* TiSbS₄ in C2/m: r2SCAN+rVV10 bulk layer spacing d 5.82 Å, shortest distance between atoms in adjacent layers 3.52 Å